phonons at Γ and the response to a field (r2SCAN+rVV10) run on 1T-germanium disulfide finished: static permittivity, as AMSET was given it = 16.0, polar phonon's effective energy = 42 meV